First-principles data

BaAuBi (P63/mmc, No. 194) by PET-OMAD-S (machine-learned potential) => cell volume 190.7 Å³, number of formula units Z 2
LiMgCrF6 (P42nm, No. 102) by r²SCAN+U => unit cell volume (18 atoms) 190.6 Å³, volume per atom 10.59 Å³
β-lithium phosphate by PET-MAD-S 1.6 (machine-learned potential) => unit-cell volume (16 atoms) 152.9 Å³
α-HGaO2 (Pnma) by SevenNet-0 (machine-learned potential) => cell volume V (16 atoms) 136.2 Å³
TmMg5Tl3 (Amm2, No. 38) by DFT-r2SCAN => volume of the unit cell (Z = 2) 427.3 Å³, volume per atom 23.74 Å³
Zr3SnO8 (I-42m, No. 121) by SevenNet-0 (machine-learned potential) => volume of the unit cell 284.6 Å³, number of formula units Z 2, volume per atom 11.86 Å³
Sc2BiAlO6 (R3, No. 146) by DFT-PBE => volume of the conventional unit cell (hexagonal axes, 30 atoms) 367.1 Å³
Ni5AlSi2 (Pbam, No. 55) by DFT-r2SCAN => volume of the unit cell (16 atoms) 173.4 Å³
KLi2(OH)3 (P21/m, No. 11) by r²SCAN+rVV10 => unit cell volume (Z = 2) 165.4 Å³
Sn2Te3 (Pnma, No. 62) by r²SCAN+rVV10 => conventional cell volume (20 atoms) 676.4 Å³
CaRh3Ga2 (P6/mmm, No. 191) by r²SCAN+SOC => cell volume (Z = 1) 102.6 Å³, volume per atom 17.09 Å³
SrAgBi (P63mc, No. 186) by DFT (LDA) => unit cell volume (6 atoms) 162.4 Å³
PdPtNi6B4 (Amm2, No. 38) by DFT-PBEsol => conventional cell volume 225.2 Å³, number of atoms in the cell 24
4H-carbon by MACE-MPA-0 (machine-learned potential) => cell volume V 46.12 Å³, number of atoms in the cell 8
Hg2Mn3O8 (C2/m) by r²SCAN+U => unit cell volume (26 atoms) 304.7 Å³
Cu3HgS8 (C2/m, No. 12) by r²SCAN+rVV10 => unit cell volume (Z = 2) 421.0 Å³
YNbO4 (I41/amd) by SevenNet-0 (machine-learned potential) => unit cell volume (24 atoms) 364.0 Å³
MgCu2-type CaAl2 by PET-MAD-S 1.6 (machine-learned potential) => unit-cell volume 511.2 Å³, number of atoms in the cell 24
tungsten trioxide (P21/c, No. 14) by r²SCAN+D4 => volume of the unit cell (Z = 4) 207.8 Å³, volume per atom 12.99 Å³
Li8Bi2O7 (Cm) by DFT-r2SCAN => unit cell volume 405.3 Å³, number of formula units Z 2
silver by DFT (LDA) => unit cell volume 64.01 Å³, number of atoms in the cell 4
Ga3Al2P4Sb (Imm2) by PET-OMAD-S (machine-learned potential) => cell volume V 434.9 Å³, number of formula units Z 2
Pa2Mo2O11 (C2/m) by DFT-r2SCAN => conventional cell volume 585.0 Å³, number of atoms in the cell 30, volume per atom 19.50 Å³
LaTlO3 (P63/mmc, No. 194) by AM05 => cell volume V (Z = 2) 163.5 Å³
ZnLaPtAu (R3m) by BEEF-vdW => cell volume V (hexagonal axes) 267.8 Å³, number of formula units Z 3
Rb3Sb2Br9 (P-3m1) by HSEsol => unit-cell volume 503.6 Å³, number of atoms in the cell 14
Y3Mn6Pb5 (Immm, No. 71) by DFT-PBE => unit cell volume 598.6 Å³, number of atoms in the cell 28
Bi2SSeCl2 (Cm, No. 8) by r²SCAN+D3(BJ) => unit-cell volume (12 atoms) 347.1 Å³
Na2MgCl4 (Pbam) by DFT-PBEsol => volume of the conventional unit cell 306.3 Å³, number of formula units Z 2, volume per atom 21.88 Å³
lead hafnate (R3m, No. 160) by PET-OMat-S (machine-learned potential) => unit cell volume (hexagonal axes) 219.0 Å³, number of atoms in the cell 15
SrCr3Si (P21/m) by DFT-r2SCAN => unit cell volume 789.6 Å³, number of formula units Z 8
BaIn4Ga3 (P4/mmm, No. 123) by DFT-r2SCAN => cell volume 204.9 Å³, number of formula units Z 1